Computed values

bilayer CrPS3; r2SCAN+rVV10; normal stiffness 54.9 GPa/nm; shear stiffness 12.4 GPa/nm; gap between the layers' outermost nuclei 3.28 Å